DFT results

[r²SCAN with spin–orbit coupling] Cs2Al2Si3O10 [Fdd2], p-type carriers: thermoelectric power (TEP) at 900 K with doping of 1e+18 per cubic centimetre = 791 μV/K, thermoelectric power (TEP) at 900 K with doping of 1e+19 per cubic centimetre = 593 μV/K, thermoelectric power (TEP) at 900 K with doping of 1e+20 per cubic centimetre = 395 μV/K, thermoelectric power (TEP) at 900 K with doping of 1e+21 per cubic centimetre = 197 μV/K
[PBEsol] TaCo5Al4 [P4/mmm], (101) surface, 8.2 Å film: DOS within ~0.2 eV of E_F = 0.726 states/eV per atom, electron spin polarization in an energy window around E_F = -7.17 %, maximum site-projected spin moment = 1.293 μ_B
[r2SCAN] BaAg2GaSn (1 1 2) [Imm2], top layer half a plane of Ga, then BaSn: work function φ = 3.3 eV
[r2SCAN] Na3Pa2ZrSe6 [C2/m]: magnitude of the Pa spin magnetic moment with spin-orbit coupling = 1.19 μ_B, magnitude of the Zr spin magnetic moment with spin-orbit coupling = 0.71 μ_B